Calculated properties

r²SCAN gives Sr2IrAu3Sn4 in No. 115 a cell volume V (Z = 1) of 244.5 Å³ and a volume per atom of 24.45 Å³.